Formula & Symmetry & Functional & Result \\
\hline
Cs$_2$KAu$_3$As$_2$ & No. 166 & HSE06 & computed least direct gap 2.00 eV; computed band gap with spin-orbit coupling 1.69 eV; computed least direct gap with spin-orbit coupling 1.97 eV \\
HgCd$_2$Te$_2$Se & No. 36 & HSE06 & computed least direct gap 1.01 eV; computed band gap with spin-orbit coupling 0.78 eV; computed least direct gap with spin-orbit coupling 0.78 eV \\
Na$_2$BiInSe$_4$ & No. 13 & HSE06 & computed least direct gap 1.63 eV \\
C10H13ClN3O3P & P-1 & r²SCAN+rVV10 & computed least direct gap 3.40 eV \\
Ag3BiSe4 & P2/c & HSE06 & computed least direct gap 0.71 eV; computed band gap with spin-orbit coupling 0.00 eV \\
YIn$_2$AlSe$_6$ & No. 15 & HSE06 & computed least direct gap 2.17 eV; computed band gap with spin-orbit coupling 2.06 eV \\
Tl$_3$CuCd$_2$F$_9$ & No. 12 & r²SCAN+U & computed least direct gap 2.49 eV; computed band gap with spin-orbit coupling 2.44 eV \\
PbNi$_3$(P$_2$O$_7$)$_2$ & No. 14 & r²SCAN+U & computed least direct gap 4.25 eV; computed band gap with spin-orbit coupling 4.16 eV \\
monoclinic silver bismuth uranium sulfide (Ag2Bi2US6) & C2/m & HSE06 & computed least direct gap 1.78 eV \\
Sr$_3$MoO$_6$ & No. 12 & HSE06 & computed least direct gap 3.80 eV; computed band gap with spin-orbit coupling 3.59 eV \\
SrCoF$_4$ & No. 88 & HSE06 & computed least direct gap 5.66 eV \\
YAgSe$_2$ & No. 166 & HSE06 & computed least direct gap 2.86 eV; computed band gap with spin-orbit coupling 2.29 eV; computed least direct gap with spin-orbit coupling 2.70 eV \\